Simulation summary

Au1 Cu1 Zn4 [C2/m] by DFT (r2SCAN) => C_abs/V of a small sphere in water (400–700 nm) 17 μm²/μm³, C_abs/V of a small sphere in water (700–1350 nm) 1.7 μm²/μm³
Ba1 N1 Sb1 Sr2 [P4/mmm] by r2SCAN+rVV10 => C_abs/V of a small sphere in water (400–700 nm) 8.3 μm²/μm³, C_abs/V of a small sphere in water (700–1350 nm) 1.6 μm²/μm³
Ba1 Bi1 [C2/m] by r2SCAN+rVV10 => C_abs/V of a small sphere in water (400–700 nm) 10 μm²/μm³, C_abs/V of a small sphere in water (700–1350 nm) 3.2 μm²/μm³
Al1 B1 Ca1 Ni3 [P6/mmm] by DFT (r2SCAN) => C_abs/V of a small sphere in water (400–700 nm) 23 μm²/μm³, C_abs/V of a small sphere in water (700–1350 nm) 5.2 μm²/μm³
Ba4 Ga3 Pt1 [Pmm2] by DFT (r2SCAN) => C_abs/V of a small sphere in water (400–700 nm) 23 μm²/μm³, C_abs/V of a small sphere in water (700–1350 nm) 7.5 μm²/μm³
BaPdSb [I41md] by r2SCAN+rVV10 => C_abs/V of a small sphere in water (400–700 nm) 22 μm²/μm³, C_abs/V of a small sphere in water (700–1350 nm) 10 μm²/μm³
Au3 Ca4 Si1 [Pmm2] by DFT (r2SCAN) => C_abs/V of a small sphere in water (400–700 nm) 29 μm²/μm³, C_abs/V of a small sphere in water (700–1350 nm) 8.6 μm²/μm³
Rh1 Zn3 [I4/mmm] by DFT (r2SCAN) => C_abs/V of a small sphere in water (400–700 nm) 16 μm²/μm³, C_abs/V of a small sphere in water (700–1350 nm) 6.8 μm²/μm³
Ag5 Mg6 Rh1 [Immm] by DFT (r2SCAN) => C_abs/V of a small sphere in water (400–700 nm) 18 μm²/μm³, C_abs/V of a small sphere in water (700–1350 nm) 2.5 μm²/μm³
Ni1 Rh6 V1 [I4/mmm] by DFT (r2SCAN) => C_abs/V of a small sphere in water (400–700 nm) 6.3 μm²/μm³, C_abs/V of a small sphere in water (700–1350 nm) 1.7 μm²/μm³
Ge1 Ta6 W5 [Immm] by DFT (r2SCAN) => C_abs/V of a small sphere in water (400–700 nm) 11 μm²/μm³, C_abs/V of a small sphere in water (700–1350 nm) 3.7 μm²/μm³
Cu7 La3 Si4 [C2/m] by DFT (r2SCAN) => C_abs/V of a small sphere in water (400–700 nm) 15 μm²/μm³, C_abs/V of a small sphere in water (700–1350 nm) 5.2 μm²/μm³
Cu1 Pt6 Sn1 [Fm-3m] by DFT (r2SCAN) => C_abs/V of a small sphere in water (400–700 nm) 13 μm²/μm³, C_abs/V of a small sphere in water (700–1350 nm) 3.7 μm²/μm³
As3 La2 Li1 Rh4 [P-4m2] by DFT (r2SCAN) => C_abs/V of a small sphere in water (400–700 nm) 14 μm²/μm³, C_abs/V of a small sphere in water (700–1350 nm) 5.6 μm²/μm³
Co1 Zn3 [P63/mmc] by DFT (r2SCAN) => C_abs/V of a small sphere in water (400–700 nm) 14 μm²/μm³, C_abs/V of a small sphere in water (700–1350 nm) 4.1 μm²/μm³
Au1 Cu1 Ga1 [P42/mmc] by DFT (r2SCAN) => C_abs/V of a small sphere in water (400–700 nm) 17 μm²/μm³, C_abs/V of a small sphere in water (700–1350 nm) 4.8 μm²/μm³
Ni2 Sc2 Si3 [Cmcm] by DFT (r2SCAN) => C_abs/V of a small sphere in water (400–700 nm) 14 μm²/μm³, C_abs/V of a small sphere in water (700–1350 nm) 4.9 μm²/μm³
Cu1 Pd1 Sb2 Sr1 [P4/nmm] by DFT (r2SCAN) => C_abs/V of a small sphere in water (400–700 nm) 18 μm²/μm³, C_abs/V of a small sphere in water (700–1350 nm) 11 μm²/μm³
As1 In1 Pt5 [P4/mmm] by DFT (r2SCAN) => C_abs/V of a small sphere in water (400–700 nm) 13 μm²/μm³, C_abs/V of a small sphere in water (700–1350 nm) 2.5 μm²/μm³
Cu4 Pd1 Zn15 [P4/mmm] by DFT (r2SCAN) => C_abs/V of a small sphere in water (400–700 nm) 13 μm²/μm³, C_abs/V of a small sphere in water (700–1350 nm) 2.7 μm²/μm³
Mo3 Ti1 V8 [P3m1] by DFT (r2SCAN) => C_abs/V of a small sphere in water (400–700 nm) 9.2 μm²/μm³, C_abs/V of a small sphere in water (700–1350 nm) 2.8 μm²/μm³
Ba1 Cu10 Sr1 [Pmmm] by DFT (r2SCAN) => C_abs/V of a small sphere in water (400–700 nm) 28 μm²/μm³, C_abs/V of a small sphere in water (700–1350 nm) 4.2 μm²/μm³
Cu1 Pt5 Zn4 [P4/mmm] by DFT (r2SCAN) => C_abs/V of a small sphere in water (400–700 nm) 19 μm²/μm³, C_abs/V of a small sphere in water (700–1350 nm) 5.6 μm²/μm³
SrRh2Al2 [P4/nmm] by DFT (r2SCAN) => C_abs/V of a small sphere in water (400–700 nm) 20 μm²/μm³, C_abs/V of a small sphere in water (700–1350 nm) 4.9 μm²/μm³